Computed values

At the DFT-PBEsol level, B2 AuZn (Pm-3m) (+1.6% biaxial strain parallel to (001)) shows a resistivity times mean free path, ρλ (in the basal plane) of 8.115 10⁻¹⁶ Ω m², a resistivity times mean free path, ρλ (along c) of 8.072 10⁻¹⁶ Ω m² and a mean in-plane stress, positive in tension of 0.875 GPa.
At the DFT-PBEsol level, PtCu₃ (P-6m2) shows a resistivity times mean free path, ρλ (in the basal plane) of 6.897 10⁻¹⁶ Ω m² and a resistivity times mean free path, ρλ (along c) of 11.04 10⁻¹⁶ Ω m².
At the DFT-r2SCAN level, L12 YPt₃ (Pm-3m) (+2% biaxial strain parallel to (001)) shows a resistivity times mean free path, ρλ (in the basal plane) of 11.53 10⁻¹⁶ Ω m², a resistivity times mean free path, ρλ (along c) of 11.10 10⁻¹⁶ Ω m², an energy relative to the unstrained cell of 9.771 meV/atom and a mean in-plane stress, positive in tension of 4.380 GPa.
According to DFT-PBEsol, Nb2Zr2CN (P4mm) has a resistivity times mean free path, ρλ (in the basal plane) of 9.139 10⁻¹⁶ Ω m², a resistivity times mean free path, ρλ (along c) of 25.52 10⁻¹⁶ Ω m², a Poisson's ratio (Hill average) of 0.310, a longitudinal speed of sound in a polycrystal of 6.460 km/s, a transverse speed of sound in a polycrystal of 3.389 km/s and an elastic Debye temperature of 460.1 K.
At the DFT-PBEsol level, alpha-Ti (P63/mmc) (-0.8% biaxial strain in the (0001) plane) shows a resistivity times mean free path, ρλ (in the basal plane) of 12.55 10⁻¹⁶ Ω m², a resistivity times mean free path, ρλ (along c) of 9.565 10⁻¹⁶ Ω m², an energy relative to the unstrained cell of 1.369 meV/atom and a mean in-plane stress, positive in tension of -1.584 GPa.
According to DFT-r2SCAN, rock-salt LaSe (+0.5% biaxial strain parallel to (001)) has a resistivity times mean free path, ρλ (in the basal plane) of 12.01 10⁻¹⁶ Ω m² and a resistivity times mean free path, ρλ (along c) of 11.56 10⁻¹⁶ Ω m².
At the DFT-r2SCAN level, WNbCSi (P3m1) shows a resistivity times mean free path, ρλ (in the basal plane) of 12.62 10⁻¹⁶ Ω m² and a resistivity times mean free path, ρλ (along c) of 11.24 10⁻¹⁶ Ω m².
According to DFT-PBEsol, W (Im-3m) (+2% biaxial strain in the (111) plane) has a resistivity times mean free path, ρλ (in the basal plane) of 8.434 10⁻¹⁶ Ω m², a resistivity times mean free path, ρλ (along c) of 8.187 10⁻¹⁶ Ω m², an energy relative to the unstrained cell of 20.91 meV/atom and a mean in-plane stress, positive in tension of 10.46 GPa.
According to DFT-r2SCAN, hexagonal VB₂ has a resistivity times mean free path, ρλ (in the basal plane) of 7.945 10⁻¹⁶ Ω m² and a resistivity times mean free path, ρλ (along c) of 6.137 10⁻¹⁶ Ω m².
According to DFT-PBE, rock-salt ZrN (-1% biaxial strain parallel to (001)) has a resistivity times mean free path, ρλ (in the basal plane) of 6.588 10⁻¹⁶ Ω m², a resistivity times mean free path, ρλ (along c) of 6.734 10⁻¹⁶ Ω m², an energy relative to the unstrained cell of 4.836 meV/atom and a mean in-plane stress, positive in tension of -6.355 GPa.
At the DFT-PBE level, Au (+1% biaxial strain parallel to (001)) shows a resistivity times mean free path, ρλ (in the basal plane) of 8.781 10⁻¹⁶ Ω m², a resistivity times mean free path, ρλ (along c) of 8.878 10⁻¹⁶ Ω m² and a mean in-plane stress, positive in tension of -0.002 GPa.
According to DFT-r2SCAN, AlB2-type YB2 (P6/mmm) (-1.2% biaxial strain in the (0001) plane) has a resistivity times mean free path, ρλ (in the basal plane) of 10.60 10⁻¹⁶ Ω m², a resistivity times mean free path, ρλ (along c) of 14.85 10⁻¹⁶ Ω m², an energy relative to the unstrained cell of 4.296 meV/atom and a mean in-plane stress, positive in tension of -4.816 GPa.
According to DFT-r2SCAN, WRu2 (I4/mmm) has a resistivity times mean free path, ρλ (in the basal plane) of 4.541 10⁻¹⁶ Ω m² and a resistivity times mean free path, ρλ (along c) of 6.445 10⁻¹⁶ Ω m².
At the DFT-r2SCAN level, HfTiCN (P4/mmm) (lattice parameters set to HfZrCN values) shows a resistivity times mean free path, ρλ (in the basal plane) of 11.84 10⁻¹⁶ Ω m² and a resistivity times mean free path, ρλ (along c) of 10.17 10⁻¹⁶ Ω m².
According to DFT-PBEsol, Zr2HfCN2 (I4/mmm) has a resistivity times mean free path, ρλ (in the basal plane) of 8.945 10⁻¹⁶ Ω m², a resistivity times mean free path, ρλ (along c) of 12.33 10⁻¹⁶ Ω m², a Poisson's ratio (Hill average) of 0.217, a longitudinal speed of sound in a polycrystal of 7.399 km/s, a transverse speed of sound in a polycrystal of 4.448 km/s and an elastic Debye temperature of 640.6 K.
According to DFT (LDA), Al (Fm-3m) (+1.6% biaxial strain in the (111) plane) has a resistivity times mean free path, ρλ (in the basal plane) of 4.832 10⁻¹⁶ Ω m², a resistivity times mean free path, ρλ (along c) of 5.226 10⁻¹⁶ Ω m², an energy relative to the unstrained cell of 3.970 meV/atom and a mean in-plane stress, positive in tension of 2.458 GPa.
According to DFT-PBEsol, TaMo₂ (I4/mmm) has a resistivity times mean free path, ρλ (in the basal plane) of 8.303 10⁻¹⁶ Ω m² and a resistivity times mean free path, ρλ (along c) of 9.831 10⁻¹⁶ Ω m².
According to DFT-PBEsol, Pd (+2.25% biaxial strain parallel to (001)) has a resistivity times mean free path, ρλ (in the basal plane) of 4.064 10⁻¹⁶ Ω m², a resistivity times mean free path, ρλ (along c) of 4.111 10⁻¹⁶ Ω m², an energy relative to the unstrained cell of 6.014 meV/atom and a mean in-plane stress, positive in tension of 2.576 GPa.
According to DFT (LDA), Pt (+1.5% biaxial strain parallel to (001)) has a resistivity times mean free path, ρλ (in the basal plane) of 3.524 10⁻¹⁶ Ω m² and a resistivity times mean free path, ρλ (along c) of 3.423 10⁻¹⁶ Ω m².
According to DFT-r2SCAN, LaCu₂ (P6/mmm) (at a pressure of 7.5 GPa) has a resistivity times mean free path, ρλ (in the basal plane) of 9.435 10⁻¹⁶ Ω m² and a resistivity times mean free path, ρλ (along c) of 14.31 10⁻¹⁶ Ω m².
According to DFT-PBEsol, fluorite-type PtSn₂ (Fm-3m) (+1.5% uniaxial deformation along [111]) has a resistivity times mean free path, ρλ (in the basal plane) of 13.90 10⁻¹⁶ Ω m², a resistivity times mean free path, ρλ (along c) of 13.39 10⁻¹⁶ Ω m², an energy relative to the unstrained cell of 1.224 meV/atom and a uniaxial stress, positive in tension of 1.117 GPa.
According to DFT-PBEsol, NiAl2 (P-3m1) has a resistivity times mean free path, ρλ (in the basal plane) of 10.22 10⁻¹⁶ Ω m² and a resistivity times mean free path, ρλ (along c) of 8.972 10⁻¹⁶ Ω m².
According to RPBE, ordered AlSb₀.₅P₀.₅ (R-3m) has a resistivity times mean free path, ρλ (in the basal plane) of 10.08 10⁻¹⁶ Ω m² and a resistivity times mean free path, ρλ (along c) of 14.79 10⁻¹⁶ Ω m².
At the DFT-r2SCAN level, epsilon-ZrH2 (I4/mmm) shows a resistivity times mean free path, ρλ (in the basal plane) of 19.92 10⁻¹⁶ Ω m² and a resistivity times mean free path, ρλ (along c) of 18.51 10⁻¹⁶ Ω m².
According to DFT-r2SCAN, TiTaRu₂ (P-6m2) has a resistivity times mean free path, ρλ (in the basal plane) of 7.438 10⁻¹⁶ Ω m² and a resistivity times mean free path, ρλ (along c) of 12.02 10⁻¹⁶ Ω m².
At the WC level, Cu (-2.4% biaxial strain parallel to (001)) shows a resistivity times mean free path, ρλ (in the basal plane) of 6.501 10⁻¹⁶ Ω m² and a resistivity times mean free path, ρλ (along c) of 6.315 10⁻¹⁶ Ω m².
According to DFT-r2SCAN, cubic LaH₂ (-0.5% biaxial strain parallel to (001)) has a resistivity times mean free path, ρλ (in the basal plane) of 17.17 10⁻¹⁶ Ω m², a resistivity times mean free path, ρλ (along c) of 17.47 10⁻¹⁶ Ω m², an energy relative to the unstrained cell of 0.222 meV/atom and a mean in-plane stress, positive in tension of -0.466 GPa.
At the DFT-PBEsol level, HfNbSi (P3m1) (lattice parameters set to HfMoSi values) shows a resistivity times mean free path, ρλ (in the basal plane) of 10.26 10⁻¹⁶ Ω m² and a resistivity times mean free path, ρλ (along c) of 16.24 10⁻¹⁶ Ω m².
According to DFT-r2SCAN, NbC₂ (P6/mmm) (lattice parameters set to NbB₂ values) has a resistivity times mean free path, ρλ (in the basal plane) of 4.285 10⁻¹⁶ Ω m² and a resistivity times mean free path, ρλ (along c) of 4.513 10⁻¹⁶ Ω m².
According to DFT-r2SCAN, TiCd (P4/nmm) (+3% equibiaxial strain in (001), other strain components zero) has a resistivity times mean free path, ρλ (in the basal plane) of 15.07 10⁻¹⁶ Ω m², a resistivity times mean free path, ρλ (along c) of 18.68 10⁻¹⁶ Ω m² and a mean in-plane stress, positive in tension of 5.618 GPa.
According to DFT-PBE, Ca2N (R-3m) has a resistivity times mean free path, ρλ (in the basal plane) of 22.13 10⁻¹⁶ Ω m² and a resistivity times mean free path, ρλ (along c) of 268.5 10⁻¹⁶ Ω m².
At the DFT-r2SCAN level, Sn₂O (P-3m1) shows a resistivity times mean free path, ρλ (in the basal plane) of 7.448 10⁻¹⁶ Ω m² and a resistivity times mean free path, ρλ (along c) of 22.12 10⁻¹⁶ Ω m².